Calculated properties

1. perovskite ZnGeO3 (Pnma, #62): r²SCAN zinc phonon band centre 175 cm⁻¹, germanium phonon band centre 276 cm⁻¹, oxygen phonon band centre 476 cm⁻¹
2. LiSr3AuO6 (R-3c): r²SCAN volume per atom 13.7 A^3/atom
3. cubic Mn2FeRu (F-43m, #216): r²SCAN magnetic moment per atom 0.00 Bohr magnetons per atom
4. orthorhombic Ta3W (Cmmm, #65): r²SCAN elastic tensor component C11 316 GPa, elastic tensor component C12 173 GPa, elastic tensor component C13 195 GPa, elastic tensor component C22 306 GPa, elastic tensor component C23 176 GPa, elastic tensor component C33 313 GPa